Formula & Space group & Case & experiment & Theory & Remark & Electronic heat capacity coefficient γ [mJ/(mol K²)] \\
\hline
V2CrS4Se2 & P3m1 & - & - & PBEsol+DMFT & - & 25.659 \\
rhombohedral TiTaZnC & No. 160 & - & - & PBEsol+DMFT & - & 7.456 \\
hcp Rh & No. 194 & at p = 8 GPa & Rh (fcc, Fm-3m) at ambient pressure: Sommerfeld coefficient = 4.7 mJ/(mol K²) & PBEsol+DMFT & - & 4.458 \\
trigonal Hf₂MoSe₂Te₄ & No. 156 & - & - & PBEsol+DMFT & - & 9.036 \\
CuAu-type NbIr & - & (1 0 1) surface, 4.6 Å thick & - & PBEsol+DMFT & - & 4.794 \\
HfCo2Ga & Pm-3m & - & - & PBEsol+DMFT & - & 12.008 \\
Mg2NiGaO6 & R3 & - & - & PBEsol+DMFT & - & 8.64 \\
monoclinic In₄CuO₇ & No. 12 & - & - & PBEsol+DMFT & - & 4.24 \\
L12 VPd₃ & - & - & - & PBEsol+DMFT & not the ground state & 72.48 \\
tetragonal Ca₂CoNi₃P₄ & No. 115 & - & - & PBEsol+DMFT & - & 26.49 \\
tetragonal MnZn₄Cd₂ & No. 139 & - & - & PBEsol+DMFT & not the ground state & 12.404 \\
tetragonal HoPd₂Si₂ & No. 139 & (1 0 0) surface, 4.1 Å thick & - & PBEsol+DMFT & - & 8.115 \\